Simulation summary

DFT (r2SCAN) gives V<sub>6</sub>MoAl [Amm2] an interband ε<sub>2</sub> at 0.5 eV of 98, an interband ε<sub>2</sub> at 0.75 eV of 71, an interband ε<sub>2</sub> at 1 eV of 62, an interband ε<sub>2</sub> at 1.25 eV of 48, an interband ε<sub>2</sub> at 1.5 eV of 35 and an interband ε<sub>2</sub> at 2 eV of 25.
r²SCAN shifted to the HSE06 gap predicts that SrCeV<sub>2</sub>O<sub>8</sub> [I-4m2] has an index of refraction at 589 nm for light polarized perpendicular to the c-axis of 2.18 and a RI at 589 nm (along c) of 2.41.
hybrid DFT (HSE06) gives W on the Pb site in ordered PbZr<sub>0.5</sub>Ti<sub>0.5</sub>O<sub>3</sub> [R3m] (at (0, 0, 0.5), Wyckoff 3a) an emission FWHM at 300 K for hole capture in charge state +3 of 0.68 eV.
r²SCAN+rVV10 shifted to the HSE06 gap gives Rb<sub>4</sub>(O<sub>2</sub>)Br<sub>3</sub> [C2/c] a static refractive index n(0) of 1.55, a clamped-ion dielectric permittivity ε(∞) of 2.42, a n at 589 nm of 1.57, a birefringence Δn at long wavelengths of 0.021, a Δn at 589 nm of 0.024 and a ν<sub>d</sub> of 39.
DFT (r2SCAN) gives Fe2HfSb [P63/mmc] a mean Bader effective charge Q<sub>B</sub> of Fe of -0.46 e, a mean Bader effective charge Q<sub>B</sub> of Hf of 1.48 e and a mean Bader effective charge Q<sub>B</sub> of Sb of -0.57 e.
DFT (r2SCAN) predicts that Ir2SnGe [P21/c] has a computed electronic band gap of 0.0 eV.
DFT (r2SCAN) predicts that NbFeIr [Imma] has a volume scaling exponent of the magnetic moment of 1.47 and a B of 237 GPa.
r²SCAN with HSE06 band edges predicts that a Si self-interstitial in Cu<sub>2</sub>SiSe<sub>3</sub> [Cc] (at the defect's most favorable μ limit) (remark: further charges may be stable) has an E<sub>form</sub> at the VBM (q = +2) of 2.08 eV, an E<sub>form</sub> at the VBM (q = +1) of 2.65 eV, an E<sub>form</sub> at the VBM (q = 0) of 3.11 eV, an E<sub>form</sub> at the VBM (q = -1) of 4.19 eV and an E<sub>form</sub> at the VBM (q = -2) of 5.64 eV.
DFT (r2SCAN) predicts that YSc<sub>2</sub>Pd<sub>3</sub> [P4/mmm] ((001) biaxial strain, ε = +0.8%) has a near-Fermi-level density of states (DOS, window half-width ≈ 0.2 eV) of 0.606 states/eV per atom and an average in-plane normal stress (+ tensile, − compressive) of 1.518 GPa.
r²SCAN+rVV10 predicts that C<sub>20</sub>H<sub>20</sub>AgF<sub>6</sub>N<sub>4</sub>Sb [I-4] has a volume of 11 Å³ per atom.
DFT (r2SCAN) predicts that BaGeN [C2/m] has a magnetic moment of 0.0 μB per atom.
DFT (PBEsol) gives YScAl<sub>4</sub>N<sub>6</sub> [Pm] a formation energy per atom of -1.4 eV per atom.
DFT (PBEsol) gives NaAlGeO<sub>4</sub> [I-4] (in the NaGaGeO<sub>4</sub> lattice) (remark: without LO-TO splitting) a highest phonon wavenumber at q = 0 (without LO–TO splitting) of 856 cm^-1.
r²SCAN+rVV10 gives a (110) slab of Ba<sub>2</sub>TiAs<sub>3</sub> [Cmcm] (top layer Ba, then As) a surface formation energy of 0.8 J/m2.
DFT (r2SCAN) predicts that BaAuGaSe<sub>3</sub> [Pccn] has a volume of 28 Å³ per atom.
RPA@r²SCAN gives Na2MgSiS4 [I-42m] a formation energy per atom of -1.4 eV per atom.